Formula  Space group  System  Method  Remark  Result
GaAlP2  I-42d  Mg on Ga's site  r2SCAN with HSE06 band edges  -  (0/-) level relative to the valence band maximum 0.08 eV; (0/-) level's depth below the conduction band minimum 2.20 eV
(010)-oriented PtPd<sub>5</sub>Cu<sub>6</sub> surface  Cmmm  6.3 Å slab  r2SCAN  -  average nearest-neighbor distance 2.562 Å; slab thickness between the outermost nuclei 4.196 Å; minimum interatomic distance 2.560 Å
K<sub>2</sub>Na<sub>2</sub>PbO<sub>4</sub>  C2/m  -  r2SCAN  without LO-TO splitting  maximum zone-center phonon frequency (no LO-TO splitting) 468 cm^-1
Ta2VC2Si  I4mm  -  MACE-MPA-0 (machine-learned potential)  -  formation energy from the elements -0.25 eV per atom